Simulation summary

Compound  Symmetry  System  Functional  Remark  Formation energy (E_F = E_g/2) [eV]
bixbyite scandium sesquioxide  -  Li_i defect, at the defect's most favorable μ limit  r²SCAN with HSE06 band edges  further charges may be stable  -0.55
Ca4CN4  #62  Cu_i defect, at the defect's most favorable μ limit  r²SCAN with HSE06 band edges  further charges may be stable  2.30
CdCuAgSiSe4  #82  In_Cd defect, at the defect's most favorable μ limit  r²SCAN with HSE06 band edges  -  0.42
MoW2Se2S4  #187  F_Se defect, at the defect's most favorable μ limit  r²SCAN+rVV10 with HSE06 band edges  further charges may be stable  1.02
CaMg3C4O12  #155  Cl_O defect, 9e site at (0.86, 0, 0.5), most favorable growth conditions for the defect  r²SCAN with HSE06 band edges  -  3.53
Os2Si3 (osmium sesquisilicide)  #60  Ga_Si defect, Wyckoff position 8d at (0.13, 0.4, 0.4), chemical potential limit that minimizes the defect formation energy  r²SCAN with HSE06 band edges  -  0.16
B-Ta2O5  C2/c  interstitial Cl, in the growth that favours it most  r²SCAN with HSE06 band edges  further charges may be stable  4.51
Rh2O3(II)-type diindium trioxide  -  O_i defect, at the defect's most favorable μ limit  r²SCAN with HSE06 band edges  -  3.01
1T-zirconium(IV) selenide  -  Li_i defect, at the defect's most favorable μ limit  r²SCAN+rVV10 with HSE06 band edges  -  -0.51
Cd(CH4N2S)2(SCN)2·2H2O  #2  V_H defect, 2i, frac. coords. 0.07 0.38 0.34, atomic μ fixed by the host's decomposition phases  r²SCAN+rVV10 with HSE06 band edges  further charges may be stable  1.17
Bi2Ca6AsP  #14  V_Bi defect, at the defect's most favorable μ limit  r²SCAN+rVV10 with HSE06 band edges  -  1.96
GeAs2O4  #14  Ga_Ge defect, at the defect's most favorable μ limit  r²SCAN with HSE06 band edges  -  0.70
scheelite-type ZnSrF4  -  H_i defect, at the defect's most favorable μ limit  r²SCAN with HSE06 band edges  -  0.42
VTa9O25  #82  Ta_V defect, at the defect's most favorable μ limit  r²SCAN with HSE06 band edges  -  0.09
ordered Hf0.75Zr0.25S2  #166  Fe_Hf defect, at the defect's most favorable μ limit  r²SCAN+rVV10 with HSE06 band edges  -  1.49
BaZn2(PO4)2  P21/c  Ba vacancy, in the growth that favours it most  r²SCAN with HSE06 band edges  further charges may be stable  0.87